First-principles data

Compound; Symmetry; System; Method; Remark; Result; observed
Y4MgAg5; P4/mmm; -; DFT (r2SCAN); -; "principal component of the electric field gradient at the magnesium site -0.23 ×10²¹ V/m²; η of the EFG at Mg 0.00; magnitude of CQ(Mg) 1.10 MHz; maximum magnesium nuclear quadrupole resonance (NQR) frequency 0.330 MHz"; -
Al₃Ca₃Sn₂Zn; P6̄2m; -; PET-OMat-S (machine-learned potential); -; bulk modulus 47 GPa; -
Co₂MoPt; I4̄m2; -; DFT (r2SCAN); -; "single-crystal elastic constant C11 290 GPa; single-crystal elastic constant C12 202 GPa; single-crystal elastic constant C13 182 GPa; single-crystal elastic constant C33 408 GPa; single-crystal elastic constant C44 154 GPa; single-crystal elastic constant C66 171 GPa"; -
GePt₂SnSr; P4/nmm; -; DFT (r2SCAN); -; crystallographic density Dx 10.5 g/cc; -
baddeleyite-type HfO₂; -; sulfur–sulfur complex (SO–SO); hybrid DFT (HSE06); a level of S_O–S_O may be missing; "complex binding energy for S_O²⁺ + S_O²⁺ ⇌ (S_O-S_O)⁴⁺ (energy cost of separating the pair) 0.36 eV; complex binding energy for S_O⁰ + S_O²⁺ ⇌ (S_O-S_O)²⁺ (energy cost of separating the pair) 1.37 eV; complex binding energy for S_O⁰ + S_O⁰ ⇌ (S_O-S_O)⁰ (energy cost of separating the pair) 0.50 eV; complex binding energy for S_O⁻ + S_O⁰ ⇌ (S_O-S_O)⁻ (energy cost of separating the pair) 0.58 eV"; -
CaCd₅; P6/mmm; on the lattice of CaAu5; MS-B86bl; -; DOS within ~0.2 eV of EF 0.306 states/eV per atom; -
HfS₃; P2₁/m; -; r2SCAN+D4; -; "crystallographic density Dx 5.52 g/cc; formation energy with respect to competing phases -32 meV/atom"; density = 5.7 g/cm³
R-3m LaCuO2(01-12) on P-4m2 AlGaAs2(001) [zincblende (100)]; -; -; r2SCAN+rVV10; -; "interface separation energy 0.73 J/m2; d_min (film–substrate) 1.88 Å; potential step due to the interface dipole -1.30 eV"; -